- rhombohedral Ni17Sc2C3 [R-3m]: DFT-r2SCAN energy above hull (E_hull) 82 meV/atom, crystal binding energy relative to isolated atoms 5.07 eV per atom, electronic density of states at the Fermi level N(E_F) 0.77 per eV per atom, unenhanced Sommerfeld coefficient γ 39.8 mJ/(mol K²), ρ 7.65 g/cm3
- orthorhombic ZrZnMgO4 [Imma]: DFT-r2SCAN constant-volume heat capacity (Cv, 50 K) 16.1 J/(mol K), constant-volume heat capacity (Cv, 100 K) 48.3 J/(mol K), constant-volume heat capacity (Cv, 200 K) 105.0 J/(mol K), constant-volume heat capacity (Cv, 298 K) 135.1 J/(mol K), constant-volume heat capacity (Cv, 600 K) 163.1 J/(mol K), constant-volume heat capacity (Cv, 1000 K) 170.1 J/(mol K)
- amorphous 70.8Ta2O5-17.9La2O3-11.3ZnO (mol%): r2SCAN+rVV10 (remark: a learned potential made the glass) lattice vibrational entropy at room temperature 2.59 k_B per atom, zero-point energy per atom 68.4 meV/atom
- YFeGa4 [P21/m]: DFT-r2SCAN energy above hull (E_hull) 73 meV/atom, crystal binding energy relative to isolated atoms 3.73 eV per atom, electronic density of states at the Fermi level N(E_F) 0.31 per eV per atom, unenhanced Sommerfeld coefficient γ 4.44 mJ/(mol K²), ρ 6.80 g/cm3
- orthorhombic ReY3O7 [C222_1]: DFT-r2SCAN constant-volume heat capacity (Cv, 50 K) 32 J/(mol K), constant-volume heat capacity (Cv, 100 K) 91 J/(mol K), constant-volume heat capacity (Cv, 200 K) 174 J/(mol K), constant-volume heat capacity (Cv, 298 K) 216 J/(mol K), constant-volume heat capacity (Cv, 600 K) 256 J/(mol K), constant-volume heat capacity (Cv, 1000 K) 267 J/(mol K)
- tetragonal CrGeON [P4/nmm]: r2SCAN+rVV10 energy above hull (E_hull) 576 meV/atom, crystal binding energy relative to isolated atoms 4.54 eV per atom, electronic density of states at the Fermi level N(E_F) 0.17 per eV per atom, unenhanced Sommerfeld coefficient γ 1.56 mJ/(mol K²), ρ 4.93 g/cm3
- monoclinic TeBr [C2/m]: r2SCAN+rVV10, harmonic upper-to-lower edge frequency ratio of the lowest phonon band gap (r2SCAN, 1 if no gap) 1.05, zero-point energy (ZPE) calculated with r2SCAN 18.0 meV/atom, phonon entropy at 298 K calculated with r2SCAN 96.4 J/(mol K)
- monoclinic AlNi2Pt6 [C2/m], (001) slab, 7.7 Å thick film: PBEsol+DMFT Sommerfeld parameter γ 35.910 mJ/(mol K²)
- rhombohedral Pu3UTl3Te8 [R-3m]: r2SCAN+rVV10 energy above hull (E_hull) 30 meV/atom, crystal binding energy relative to isolated atoms 3.96 eV per atom, electronic density of states at the Fermi level N(E_F) 0.21 per eV per atom, unenhanced Sommerfeld coefficient γ 7.2 mJ/(mol K²), ρ 7.73 g/cm3, ΔH_f (incl. SOC) -0.968 eV per atom
- tetragonal Ni2Ho5Sb [I4/mcm]: DFT-r2SCAN (remark: 4f levels left out) energy above hull (E_hull) 9 meV/atom, electronic density of states at the Fermi level N(E_F) 0.76 per eV per atom, unenhanced Sommerfeld coefficient γ 14.32 mJ/(mol K²), ρ 9.36 g/cm3, ΔH_f (incl. SOC) -0.598 eV per atom
- rhombohedral NbCu3Se3S [R3m]: DFT-r2SCAN constant-volume heat capacity (Cv, 50 K) 60.8 J/(mol K), constant-volume heat capacity (Cv, 100 K) 124.8 J/(mol K), constant-volume heat capacity (Cv, 200 K) 172.0 J/(mol K), constant-volume heat capacity (Cv, 298 K) 185.6 J/(mol K), constant-volume heat capacity (Cv, 600 K) 196.0 J/(mol K), constant-volume heat capacity (Cv, 1000 K) 198.4 J/(mol K)
- tetragonal Sr4SiP4 [P4_2/nmc]: r2SCAN+rVV10 constant-volume heat capacity (Cv, 50 K) 62.1 J/(mol K), constant-volume heat capacity (Cv, 100 K) 133.2 J/(mol K), constant-volume heat capacity (Cv, 200 K) 189.0 J/(mol K), constant-volume heat capacity (Cv, 298 K) 206.1 J/(mol K), constant-volume heat capacity (Cv, 600 K) 219.6 J/(mol K), constant-volume heat capacity (Cv, 1000 K) 222.3 J/(mol K)
- zincblende BeS: r2SCAN, harmonic, at constant volume molar heat capacity at constant volume at 298 K (harmonic, r²SCAN) 36.0 J/(mol K); vs lab value: heat capacity = 34.1 J/(mol K) (298 K)
- amorphous 75SiO2-16.2La2O3-8.8Al2O3 (mol%): r2SCAN+rVV10 (remark: a learned potential made the glass) lattice vibrational entropy at room temperature 2.04 k_B per atom, zero-point energy per atom 90.2 meV/atom
- orthorhombic VWGeSi3 [Amm2]: PBEsol+DMFT Sommerfeld parameter γ 5.274 mJ/(mol K²)
- tetragonal BeZn3O4 [I-42m]: DFT-r2SCAN S_vib(50 K) 8.8 J/(mol K), S_vib(100 K) 36.0 J/(mol K), S_vib(200 K) 92.8 J/(mol K), S_vib(298 K) 144.0 J/(mol K), S_vib(600 K) 260.8 J/(mol K), S_vib(1000 K) 357.6 J/(mol K)
- tetragonal WVO4 [I4_1md]: PBEsol+DMFT Sommerfeld parameter γ 9.966 mJ/(mol K²)
- orthorhombic SnInMgCa [Pmmm]: DFT-r2SCAN energy above hull (E_hull) 103 meV/atom, crystal binding energy relative to isolated atoms 2.78 eV per atom, electronic density of states at the Fermi level N(E_F) 0.33 per eV per atom, unenhanced Sommerfeld coefficient γ 3.16 mJ/(mol K²), ρ 4.94 g/cm3, ΔH_f (incl. SOC) -0.417 eV per atom
- tetragonal SnHgRb2Te4 [I-42m]: r2SCAN+rVV10 constant-volume heat capacity (Cv, 50 K) 124.8 J/(mol K), constant-volume heat capacity (Cv, 100 K) 172.0 J/(mol K), constant-volume heat capacity (Cv, 200 K) 192.0 J/(mol K), constant-volume heat capacity (Cv, 298 K) 196.0 J/(mol K), constant-volume heat capacity (Cv, 600 K) 198.4 J/(mol K), constant-volume heat capacity (Cv, 1000 K) 199.2 J/(mol K)
- trigonal VZrSe2Te2 [P3m1]: PBEsol+DMFT Sommerfeld parameter γ 42.870 mJ/(mol K²)
- triclinic TiBaBO4F [P1]: a learned potential, harmonic, at constant volume, without any electrons' part, on a structure that the potential relaxed and DFT didn't harmonic heat capacity at 298 K by a learned potential 139.2 J/(mol K)
- tetragonal AlPt2Li [I4/mmm]: DFT-r2SCAN energy above hull (E_hull) 0.0 meV/atom, crystal binding energy relative to isolated atoms 5.15 eV per atom, electronic density of states at the Fermi level N(E_F) 0.17 per eV per atom, unenhanced Sommerfeld coefficient γ 1.56 mJ/(mol K²), ρ 13.2 g/cm3, ΔH_f (incl. SOC) -0.981 eV per atom
- tetragonal Ru3HfSc2 [P4/mmm]: DFT-r2SCAN energy above hull (E_hull) 4 meV/atom, crystal binding energy relative to isolated atoms 6.25 eV per atom, electronic density of states at the Fermi level N(E_F) 0.53 per eV per atom, unenhanced Sommerfeld coefficient γ 7.50 mJ/(mol K²), ρ 9.61 g/cm3, ΔH_f (incl. SOC) -0.696 eV per atom
- CoNi2 [C2/c], (100) surface, 8.0 Å film: PBEsol+DMFT Sommerfeld parameter γ 100.86 mJ/(mol K²)
- tetragonal AgNi3Y2Si4 [P-4m2]: DFT-r2SCAN energy above hull (E_hull) 59 meV/atom, crystal binding energy relative to isolated atoms 5.10 eV per atom, electronic density of states at the Fermi level N(E_F) 0.37 per eV per atom, unenhanced Sommerfeld coefficient γ 8.8 mJ/(mol K²), ρ 6.15 g/cm3
- TiTa2AlC2 [P63/mmc]: DFT-r2SCAN energy above hull (E_hull) 0.0 meV/atom, crystal binding energy relative to isolated atoms 7.34 eV per atom, electronic density of states at the Fermi level N(E_F) 0.23 per eV per atom, unenhanced Sommerfeld coefficient γ 3.24 mJ/(mol K²), ρ 9.88 g/cm3, ΔH_f (incl. SOC) -0.771 eV per atom
- ZrCo2In [Fm-3m]: PBEsol+DMFT Sommerfeld parameter γ 30.008 mJ/(mol K²)
- trigonal TiVS3Se [P3m1]: PBEsol+DMFT Sommerfeld parameter γ 18.924 mJ/(mol K²)
- tetragonal NiMnLaP2 [I-4m2]: DFT-r2SCAN energy above hull (E_hull) 72 meV/atom, crystal binding energy relative to isolated atoms 4.76 eV per atom, electronic density of states at the Fermi level N(E_F) 0.33 per eV per atom, unenhanced Sommerfeld coefficient γ 3.90 mJ/(mol K²), ρ 6.07 g/cm3
- LaPd6Sb4 [P-6m2]: DFT-r2SCAN energy above hull (E_hull) 49 meV/atom, crystal binding energy relative to isolated atoms 4.15 eV per atom, electronic density of states at the Fermi level N(E_F) 0.35 per eV per atom, unenhanced Sommerfeld coefficient γ 9.1 mJ/(mol K²), ρ 9.62 g/cm3, ΔH_f (incl. SOC) -0.625 eV per atom
- tetragonal Ti2LaBaO6 [P4/mmm]: PBEsol+DMFT Sommerfeld parameter γ 11.78 mJ/(mol K²)
- ScGaTe2Se [Pnma]: PET-MAD, harmonic, at constant volume, on a structure that the potential relaxed and DFT didn't harmonic heat capacity at 298 K by a learned potential 119.5 J/(mol K)